Q: What does DFT (PBEsol) give for monoclinic Sn2Ge3S2Te3 (Cm, monoclinic) (+1% strain applied along the [100] axis)?
A: The energy relative to the unstrained cell is 0.332 meV/atom and the uniaxial stress, positive in tension is 0.418 GPa.

Task: estimate the r²SCAN+rVV10 result for the (100) face of orthorhombic SiPF7 (Pmn2_1, orthorhombic).
Answer: surface energy 0.09 J/m²

Task: estimate the SevenNet-0 (machine-learned potential) result for monoclinic GaAl2Ru6B6 (C2/m, monoclinic) (remark: doubtful: it relaxed to a cell whose proportions differ from the given one's by over 8%; without LO-TO splitting).
Answer: top optical phonon 580 cm⁻¹

Task: estimate the HSE06 hybrid DFT result for wurtzite CdSe (P63mc).
Answer: calculated least direct gap 1.52 eV
As measured, it has a band gap of 1.74 eV (α, 298 K).

Task: estimate the r²SCAN+SOC result for CuAuSn (I4/mmm) (+1.5% biaxial strain in the (001) plane).
Answer: calculated band gap 0.00 eV

Q: What does HSE06 hybrid DFT give for Sn on Ga's site next to a vacancy of In in InGaZnO4 (P2/m) (an ordered alloy) (remark: the host may rearrange around Sn_Ga–v_In(+1); Sn_Ga–v_In(-1) can rearrange into a lower defect; Sn_Ga–v_In can rearrange into a lower defect)?
A: The transition level above valence band (+1/-1) is 1.14 eV and the transition level below conduction band (+1/-1) is 1.85 eV.

Task: estimate the GLLB-SC result for orthorhombic MoMg2O5 (Cmcm, orthorhombic) (external pressure of 10 GPa).
Answer: hole mass (harmonic mean over directions) 1.987 m_e

Q: What does r²SCAN, against HSE06's band edges give for H_i in trigonal Zn3Mg3Te3Se2S (P3m1, trigonal)?
A: The defect's donor level, below the conduction-band bottom is 1.69 eV, the defect's acceptor level, above the valence-band top is 0.45 eV, the defect's deepest level, from the nearer band edge is 0.45 eV and the formation energy of interstitial H⁺ at the valence-band top is 1.42 eV.